Calculated properties

compound  symmetry  case  expt.  functional  remark  result
CoZnSn  P21/m  -  -  r2SCAN  -  quadrupole coupling size (Zn) 17.5 MHz; highest NQR line (Zn) 4.70 MHz; field gradient Vzz (Sn) -19.2 ×10²¹ V/m²; field gradient's asymmetry (Sn) 0.28
TaNb2Mn3Co3Ga3  Imm2  -  -  r2SCAN  -  transverse speed of sound in a polycrystal 3.549 km/s; elastic Debye temperature 502.0 K
CoO  Cmc21  -  CoO (NaCl type, Fm-3m): ordered moment 3.8 μB (for Co, extrapolated to 0 K)  r2SCAN  doubtful: it relaxed to a cell whose proportions differ from the given one's by over 8%  highest zone-centre vibration of the computed cell 533.2 cm⁻¹; largest spin moment on one atom 2.398 μB
Y3CuIn5  P-62m  -  -  r2SCAN  -  states at the Fermi level per eV per atom of its element (Y 4d) 0.63; states at the Fermi level per eV per atom of its element (Cu 3d) 0.12; states at the Fermi level per eV per atom of its element (In 5s) 0.062; states at the Fermi level per eV per atom of its element (In 5p) 0.22
chalcopyrite ZnSiN2  -  -  -  r2SCAN  -  mean Bader charge (Zn) 1.13 e; mean Bader charge (Si) 3.17 e; mean Bader charge (N) -2.15 e
B2AsP  P-4m2  -  -  r2SCAN  signs depend on the cell's orientation  electrons' part of the Pockels coefficient (r13) 0.47 pm/V; electrons' part of the Pockels coefficient (r51) 0.46 pm/V
NiMn2O6  P-31m  -  -  r2SCAN  -  Curie temperature 657 K; mean field temperature 770 K; Curie Weiss temperature -271 K; magnon bandwidth 193 meV
orthorhombic PdSe2(001)/tetragonal Ba2ZnN2(001) junction  -  -  -  r2SCAN+rVV10  -  work of separation 0.78 J/m²; shortest distance across 3.33 Å; interface dipole 3.36 eV
Li4Mn3O7  P-1  -  -  HSE06  -  sizes of the largest moments within atomic spheres (Mn) 3.29 μB
Td-MoTe2–single-layer TiS3 interface  -  -  -  r2SCAN+rVV10  -  unrelaxed work of separation 0.327 J/m²; spacing 3.259 Å; work function of the contact 4.589 eV; change of vacuum level on adding the sheet 0.448 eV
tetragonal WSi2(101)/monoclinic BiS2(10-1) junction  -  -  -  r2SCAN+rVV10  this method failed a lab check: work of separation  work of separation 1.63 J/m²
CaSe2O5  Pbca  vacant oxygen site, site 8c at 0.24 0.13 0.77, in the growth that favours it most  -  r2SCAN with HSE06 band edges  further charges may be stable  formation energy with Fermi level in mid gap 1.08 eV
Ba2ScTaS6  P21/c  -  -  HSE06 with spin–orbit coupling  -  undoped conductivity over relaxation time (best conducting, 900 K) 0.0021 ×10¹⁸ per Ω m s; undoped conductivity over relaxation time (second, 900 K) 0.0018 ×10¹⁸ per Ω m s; undoped conductivity over relaxation time (third, 900 K) 0.0017 ×10¹⁸ per Ω m s
AgCu8  I4/mmm  +0.8% biaxial strain in the (001) plane  -  PBEsol  -  energy relative to the unstrained cell 0.215 meV/atom; mean in-plane stress, positive in tension 0.755 GPa
TeSe2  Pa-3  -  -  HSE06+D3(BJ)  -  formation energy 0.20 eV per atom
SrB6  Pm-3m  -  -  r2SCAN  -  elastic constant (C11) 435 GPa; elastic constant (C12) 11.8 GPa; elastic constant (C44) 79.9 GPa
SrRhO6I  P312  -  -  mTASK  doubtful  hole mass (harmonic mean over directions) 4.046 m_e
TaIr5  C2/m  on the lattice of TaPt5  -  PET-OMat-S (machine-learned potential)  -  bulk modulus 248 GPa
CsP  P212121  -  -  r2SCAN+rVV10 shifted to the HSE06 gap  -  refractive index at long wavelengths 2.52; electronic permittivity 6.36; refractive index at 589 nm 2.83; birefringence at long wavelengths 0.425; birefringence at 589 nm 0.296; onset of direct absorption at 1 per μm 1.77 eV
CaMo2O5  Pmmn  on the lattice of CaV2O5  -  PBEsol  -  mean distance to the nearest neighbour 1.914 Å; mean distance from the Mo site to its first shell of neighbours 1.768 Å
CaPd4Ga2Al  R-3m  -  -  r2SCAN  -  volume 16.8 Å³ per atom
Y2PdGe  Amm2  (010) surface, 3.9 Å film  -  PBEsol+DMFT  -  largest lasting moment of a d shell in the paramagnet 0.022 μB; largest instantaneous moment of a d shell 0.770 μB
AuZn5  Cmmm  -  -  WC  -  density of states within about 0.2 eV of the Fermi level 0.265 states/eV per atom
LiBaH3  Pm-3m  at 300 K  -  r2SCAN  -  cubic forces at classical thermal displacements percent of harmonic 16; four phonon percent of heat carrying phonons scattering 6; tunnelling percent of conductivity 2
FeRuIrGa  F-43m  -  -  r2SCAN  -  elastic constant (C11) 372 GPa; elastic constant (C12) 187 GPa; elastic constant (C44) 144 GPa
Rb2GaTiCl6  C2/m  -  -  r2SCAN+U+rVV10  -  nearest neighbours (Ti–Cl) 2.42 Å; nearest neighbours (Ga–Cl) 2.83 Å; nearest neighbours (Rb–Cl) 3.33 Å
Y2ScGa  P4/mmm  -  -  r2SCAN  -  states at the Fermi level 0.56 per eV per atom
ZnBeTe2  Cm  at 300 K  -  r2SCAN+rVV10  -  lattice thermal conductivity 16 W/(m K); isotopically pure lattice thermal conductivity 17 W/(m K); lattice thermal conductivity in 100 nm grains 6.6 W/(m K); lattice thermal diffusivity 11 mm²/s; isochoric heat capacity 1.49 MJ/(m³ K); heat capacity weighted anharmonic linewidth percent of frequency 0.57
Hf3Cu2Ga4  C2/m  -  -  r2SCAN  -  reflectance (450 nm) 44 %; reflectance (550 nm) 47 %; reflectance (633 nm) 49 %; reflectance (650 nm) 49 %
Re(0001) on LiCl(001) (rock salt structure)  -  -  -  r2SCAN+rVV10  this method failed a lab check: a work of adhesion's change between two substrates  work of separation 0.45 J/m²; work of adhesion (at most twice the metal's surface energy) 0.45 J/m²; contact angle 149 degrees
K3AgZn2F9  P-3m1  -  -  r2SCAN  -  formation energy -2.55 eV per atom
amorphous O66.67Ti33.33  -  hydrogen incorporated on the oxygen site  -  HSE06  this method failed its lab check; a learned potential made the glass  standard deviation over sites of the transition level above valence band (+1/0) 0.22 eV